Simulation summary

DFT-PBEsol run on MoN3Nb2 (space group P-3m1) finished: unit cell volume = 61.74 Å³, number of formula units Z = 1
DFT-r2SCAN run on Hf2O15Sn5Ti3 (space group Pmm2) finished: volume of the conventional unit cell (25 atoms) = 338.5 Å³, volume per atom = 13.54 Å³
r2SCAN+U+rVV10 run on Cl3LiV (space group P63/mmc) finished: unit-cell volume (10 atoms) = 289.2 Å³
optB88-vdW run on Ga3Ir2Pd (space group P4/mmm) finished: volume of the conventional unit cell = 87.61 Å³, number of atoms in the cell = 6
DFT-PBEsol run on HfLi4S4 (space group I-42m) finished: conventional cell volume (Z = 2) = 387.7 Å³
DFT-r2SCAN run on Mg2CdO3 (space group P-6m2) finished: unit-cell volume (Z = 2) = 154.0 Å³
SCAN run on AgMgRbTe2 (space group I-4m2) finished: unit cell volume = 317.3 Å³, number of formula units Z = 2
DFT-r2SCAN run on Al2Ga5P3Sb4 (space group R3m) finished: unit-cell volume (hexagonal axes, Z = 3) = 1056 Å³
DFT-r2SCAN run on AlAu2Sr2 (space group C2/m) finished: cell volume (20 atoms) = 534.0 Å³, volume per atom = 26.70 Å³
DFT-PBE run on In2MnSr (space group I4/mmm) (remark: not the ground state) finished: cell volume V = 442.7 Å³, number of formula units Z = 4
r2SCAN+U run on Ba4Cu2O7 (space group C2/m) finished: volume of the unit cell = 472.9 Å³, number of formula units Z = 2, volume per atom = 18.19 Å³
Stillinger-Weber (force field) run on Cd4S3Se (space group Amm2) finished: volume of the conventional unit cell = 408.4 Å³, number of formula units Z = 2, volume per atom = 25.53 Å³
r2SCAN+rVV10 run on Cs2DyLuS4 (space group P-3m1) finished: cell volume V (8 atoms) = 222.8 Å³
DFT-r2SCAN run on MoPt3 (space group R-3m) finished: conventional cell volume (hexagonal axes, Z = 3) = 183.4 Å³
DFT-r2SCAN run on Au2Ba (space group Cmmm) finished: volume of the unit cell = 170.3 Å³, number of atoms in the cell = 6, volume per atom = 28.39 Å³
DFT-PBEsol run on La3NiSi3 (space group Imm2) finished: unit cell volume (Z = 2) = 315.8 Å³, volume per atom = 22.56 Å³
CHGNet 0.3.0 (machine-learned potential) run on zincblende GeSn finished: volume of the conventional unit cell (8 atoms) = 243.5 Å³, volume per atom = 30.43 Å³
DFT-PBEsol run on MgO6SiSnZn (space group R3) finished: conventional cell volume (hexagonal axes) = 305.3 Å³, number of formula units Z = 3
PET-OMat-S (machine-learned potential) run on Ga4InSb5 (space group Imm2) finished: cell volume = 624.8 Å³, number of formula units Z = 2
DFT-PBEsol run on LaPt3Al2 (space group Cmcm) finished: cell volume = 443.9 Å³, number of formula units Z = 4
r2SCAN+rVV10 run on Cl2Se2Ta (space group C2/m) finished: cell volume V = 464.4 Å³, number of atoms in the cell = 20
DFT-r2SCAN run on Si3Ti2V2 (space group C2/m) finished: unit cell volume = 199.5 Å³, number of atoms in the cell = 14
r2SCAN+U run on haydeeite (Cl2Cu3H6MgO6) finished: conventional cell volume (Z = 1) = 194.0 Å³, volume per atom = 10.78 Å³
DFT-HSE06 run on FeMn2Pb (space group F-43m) (remark: not the ground state) finished: volume of the unit cell (Z = 4) = 298.9 Å³
DFT-r2SCAN run on As3Ba2P2Sb (space group P1) finished: unit cell volume = 228.5 Å³, number of atoms in the cell = 8, volume per atom = 28.56 Å³
DFT-r2SCAN run on BaRh3Zn2 (space group P6/mmm) finished: cell volume (Z = 1) = 108.4 Å³
GFN1-xTB (tight binding) run on GeSi (space group I-4m2) finished: volume of the conventional unit cell = 462.4 Å³, number of formula units Z = 10
DFT-r2SCAN run on Pt12VZr3 (space group P4/mmm) finished: volume of the conventional unit cell = 255.0 Å³, number of formula units Z = 1
DFT-r2SCAN run on K3La3S4Te2 (space group R-3m) finished: volume of the conventional unit cell (hexagonal axes) = 1162 Å³, number of atoms in the cell = 36
DFT-r2SCAN run on Ag3HgO12Ru4 (space group C2/m) finished: volume of the conventional unit cell (Z = 2) = 523.2 Å³
DFT-PBEsol run on HgPbSe4Sn2 (space group C2/m) finished: unit cell volume = 415.1 Å³, number of formula units Z = 2, volume per atom = 25.94 Å³
DFT-r2SCAN run on InOW (space group P-3) finished: volume of the unit cell (Z = 24) = 1217 Å³